Simulation summary

Q: What does MACE-MPA-0 (machine-learned potential) give for triclinic AgPbF6 (P-1)?
A: The lowest optical phonon frequency at Γ (imaginary shown as negative) is 73.71 cm⁻¹.

Q: What does optPBE-vdW give for rhombohedral EuOH (R-3m)?
A: The lowest optical phonon frequency at Γ (imaginary shown as negative) is 97.33 cm⁻¹.

Task: estimate the HSE06+D3(BJ) result for rhombohedral ZrTe2 (R-3m) (under 1.5 GPa pressure).
Answer: lowest optical phonon frequency at Γ (imaginary shown as negative) 106.6 cm⁻¹

Task: estimate the PET-OMat-S (machine-learned potential) result for FeCo4Ge3 (P4/mmm).
Answer: lowest optical phonon frequency at Γ (imaginary shown as negative) 51.23 cm⁻¹

Q: What does SevenNet-0 (machine-learned potential) give for trigonal Ta2Zr4C3 (P3m1)?
A: The lowest optical phonon frequency at Γ (imaginary shown as negative) is 37.11 cm⁻¹.

Q: What does PET-OMAD-S (machine-learned potential) give for stannite Cu2CdSnS4 (I-42m)?
A: The lowest optical phonon frequency at Γ (imaginary shown as negative) is 59.04 cm⁻¹.

Q: What does HSE give for Nb3Mo5 (P4/mmm)?
A: The lowest optical phonon frequency at Γ (imaginary shown as negative) is 72.46 cm⁻¹.

Task: estimate the GGA-PBEsol result for V4Au2CN (P-3m1).
Answer: lowest optical phonon frequency at Γ (imaginary shown as negative) 61.97 cm⁻¹, phonon contribution to the basal-plane electrical resistivity at room temperature 21.15 uOhm cm, e-ph resistivity at room temperature (I ∥ c) 18.48 uOhm cm, λ_e-ph 0.291 and electronic mean free path ℓ at room temperature 6.535 nm

Task: estimate the GGA-PBEsol result for Mg2Hg2ZnS5 (R3m) (-0.75% biaxial strain in the (11-20) plane).
Answer: lowest optical phonon frequency at Γ (imaginary shown as negative) 20.70 cm⁻¹

Q: What does GGA-PBEsol give for V4Si3Ge (R3)?
A: The lowest optical phonon frequency at Γ (imaginary shown as negative) is 144.2 cm⁻¹.

Task: estimate the GGA-PBEsol result for YTi2Ge2 (I4/mmm).
Answer: lowest optical phonon frequency at Γ (imaginary shown as negative) 135.8 cm⁻¹, phonon contribution to the basal-plane electrical resistivity at room temperature 32.82 uOhm cm, e-ph resistivity at room temperature (I ∥ c) 26.37 uOhm cm, λ_e-ph 0.374 and electronic mean free path ℓ at room temperature 4.115 nm

Q: What does GGA-PBEsol give for tetragonal Sr3Sc2Au2O5Se2 (I4/mmm)?
A: The lowest optical phonon frequency at Γ (imaginary shown as negative) is -66.49 cm⁻¹.

Q: What does HISS give for trigonal RbLiHgF6 (P312) (remark: doubtful: a missing or small moment may come from starting with too little spin, or none)?
A: The lowest optical phonon frequency at Γ (imaginary shown as negative) is -3203 cm⁻¹.

Task: estimate the GGA-PBEsol result for rhombohedral LaPt4Al3 (R-3m) (+2.25% (11-20) biaxial strain, out-of-plane dimension fixed).
Answer: lowest optical phonon frequency at Γ (imaginary shown as negative) 58.98 cm⁻¹

Q: What does GGA-PBEsol give for monoclinic Li5InO4 (P2/m)?
A: The lowest optical phonon frequency at Γ (imaginary shown as negative) is 146.0 cm⁻¹.

Task: estimate the HSE result for tetragonal HfPt2Zn (P4/mmm).
Answer: lowest optical phonon frequency at Γ (imaginary shown as negative) 70.92 cm⁻¹